Ag₅SbS₄Cl₂ [Amm2]; r2SCAN; V/N: 23.1 Å3/atom
SnGe₂O₅ [Pbam]; HSE06; computed E_g (direct): 1.85 eV; computed SOC-corrected band gap: 1.52 eV
HfRhIrSn [I-4m2]; r2SCAN; Sn-site V_zz: 5.75 ×10²¹ V/m²; η_Q(Sn): 0.00
NiPS3 [R-3]; r2SCAN+rVV10; root mean square atomic displacement (Ni, ∥ c, 298 K): 0.121 Å; √⟨u_⊥c²⟩ of Ni at 298 K: 0.086 Å; root mean square atomic displacement (P, ∥ c, 298 K): 0.104 Å; √⟨u_⊥c²⟩ of P at 298 K: 0.075 Å; root mean square atomic displacement (S, ∥ c, 298 K): 0.112 Å; √⟨u_⊥c²⟩ of S at 298 K: 0.085 Å
Sr3Lu4O9 [R3]; TASK; m_h* (harmonic average over directions): 1.403 mₑ
HfSiO₄ [I4₁/amd], Si–B complex (Si_{Hf}–B_{Si}); HSE06; (0/-) charge transition level above the VBM: 1.52 eV; (0/-) charge transition level below the CBM: 5.72 eV; (-/2-) charge transition level above the VBM: 5.83 eV; (-/2-) charge transition level below the CBM: 1.41 eV; (2-/3-) charge transition level above the VBM: 6.23 eV; (2-/3-) charge transition level below the CBM: 1.01 eV
HoPtGe₂ [Immm]; r2SCAN; absorption cross section per particle volume (C_abs/V) for a small sphere immersed in water, 400 to 700 nm: 12 μm²/μm³; absorption cross section per particle volume (C_abs/V) for a small sphere immersed in water, 700 to 1350 nm: 6.0 μm²/μm³
CuAlSeS [I2₁2₁2₁], substitutional N on the S site; r2SCAN with HSE06 band edges (remark: further charges may be stable); zero-phonon transition energy for electron capture by the q = 0 defect: 1.92 eV; lattice reorganization energy λ (e⁻ capture, initial q = 0): 0.15 eV; emission maximum assuming radiative electron capture by a center of charge 0: 1.78 eV; emission linewidth at 300 K for electron capture by the 0 charge state: 0.20 eV